formula & symmetry & functional & magnetic moment [μB per formula unit] \\
\hline
Cu3PSe3S & Cm & r2SCAN+rVV10 & 0.00 \\
In5As3S3 & Pmm2 & r2SCAN+rVV10 & 0.00 \\